Crystal	Symmetry	Case	Method	Remark	Result
In2Te3	Imm2, no. 44	CB electrons	r2SCAN with spin–orbit coupling	The undoped crystal's own electrons and holes change the coefficient by 10 μV/K or more up to 10¹⁹ per cm³ at 900 K, and the second set's often at heavier doping and lower temperature too. Those values hang on the gap, and on giving electrons and holes the same relaxation time. r2SCAN usually makes a gap too narrow. HSE06 gives these bands a gap of 0.86 eV	Seebeck coefficient at 600 K (doping 1e+18 per cm³) -394 μV/K; Seebeck coefficient at 600 K (doping 1e+19 per cm³) -246 μV/K; Seebeck coefficient at 600 K (doping 1e+20 per cm³) -174 μV/K; Seebeck coefficient at 600 K (doping 1e+21 per cm³) -79 μV/K
Rb3SiF7	P4/mbm	holes	HSE06 with spin–orbit coupling	The holes are so heavy that they may hop rather than move in bands, which the calculation assumes	Seebeck coefficient at 600 K (doping 1e+18 per cm³) 872 μV/K; Seebeck coefficient at 600 K (doping 1e+19 per cm³) 673 μV/K; Seebeck coefficient at 600 K (doping 1e+20 per cm³) 475 μV/K; Seebeck coefficient at 600 K (doping 1e+21 per cm³) 275 μV/K
SrB2S4	R-3, no. 148	CB electrons	r2SCAN with spin–orbit coupling	-	Seebeck coefficient at 600 K (doping 1e+18 per cm³) -745 μV/K; Seebeck coefficient at 600 K (doping 1e+19 per cm³) -546 μV/K; Seebeck coefficient at 600 K (doping 1e+20 per cm³) -348 μV/K; Seebeck coefficient at 600 K (doping 1e+21 per cm³) -153 μV/K
LiCa4B3N6	Im-3m, no. 229	CB electrons	r2SCAN with spin–orbit coupling	-	Seebeck coefficient at 600 K (doping 1e+18 per cm³) -474 μV/K; Seebeck coefficient at 600 K (doping 1e+19 per cm³) -279 μV/K; Seebeck coefficient at 600 K (doping 1e+20 per cm³) -111 μV/K
InCl	Cmcm, no. 63	positive charge carriers (holes)	HSE06 with spin–orbit coupling	-	Seebeck coefficient at 600 K (doping 1e+18 per cm³) 540 μV/K; Seebeck coefficient at 600 K (doping 1e+19 per cm³) 343 μV/K; Seebeck coefficient at 600 K (doping 1e+20 per cm³) 156 μV/K; Seebeck coefficient at 600 K (doping 1e+21 per cm³) 26 μV/K
B-V2O5	C2/c, no. 15	positive charge carriers (holes)	HSE06 with spin–orbit coupling	-	Seebeck coefficient at 600 K (doping 1e+18 per cm³) 730 μV/K; Seebeck coefficient at 600 K (doping 1e+19 per cm³) 532 μV/K; Seebeck coefficient at 600 K (doping 1e+20 per cm³) 336 μV/K; Seebeck coefficient at 600 K (doping 1e+21 per cm³) 165 μV/K
ordered CdTe0.875Se0.125	F-43m, no. 216	positive charge carriers (holes)	r2SCAN with spin–orbit coupling	The undoped crystal's own electrons and holes change the coefficient by 10 μV/K or more up to 10¹⁸ per cm³ at 900 K, and the second set's often at heavier doping and lower temperature too. Those values hang on the gap, and on giving electrons and holes the same relaxation time. r2SCAN usually makes a gap too narrow. HSE06 gives these bands a gap of 1.12 eV	Seebeck coefficient at 600 K (doping 1e+18 per cm³) 568 μV/K; Seebeck coefficient at 600 K (doping 1e+19 per cm³) 372 μV/K; Seebeck coefficient at 600 K (doping 1e+20 per cm³) 186 μV/K; Seebeck coefficient at 600 K (doping 1e+21 per cm³) 56 μV/K
Ba3Zr2O7	I4/mmm	holes	r2SCAN with spin–orbit coupling	-	Seebeck coefficient at 600 K (doping 1e+18 per cm³) 840 μV/K; Seebeck coefficient at 600 K (doping 1e+19 per cm³) 642 μV/K; Seebeck coefficient at 600 K (doping 1e+20 per cm³) 444 μV/K; Seebeck coefficient at 600 K (doping 1e+21 per cm³) 247 μV/K